Computed values

crystal & symmetry & functional & μ_eff (free f ion, 300 K) [Bohr magnetons] \\
\hline
Pr2Zn3Ge6 & Cmcm & the free ion's multiplets & 3.6 \\